Calculated properties

At the r2SCAN+rVV10 level, B1 CaTe shows a total spin moment of 0.00 μB per formula unit.